Task: estimate the r2SCAN result for the (210) surface of ScNi4In (F-43m) (no spin).
Answer: surface energy σ 2.01 J/m2